r2SCAN + spin-orbit coupling run on Al2ZnSe3S [P1, triclinic], conduction electrons finished: thermopower at 300 K for a doping level of 1e+18 cm⁻³ = -319 μV K⁻¹, thermopower at 300 K for a doping level of 1e+19 cm⁻³ = -142 μV K⁻¹, thermopower at 300 K for a doping level of 1e+20 cm⁻³ = -46 μV K⁻¹
r2SCAN + spin-orbit coupling run on yttrium orthoscandate [P63cm, hexagonal], conduction electrons finished: thermopower at 300 K for a doping level of 1e+18 cm⁻³ = -637 μV K⁻¹, thermopower at 300 K for a doping level of 1e+19 cm⁻³ = -438 μV K⁻¹, thermopower at 300 K for a doping level of 1e+20 cm⁻³ = -241 μV K⁻¹, thermopower at 300 K for a doping level of 1e+21 cm⁻³ = -64 μV K⁻¹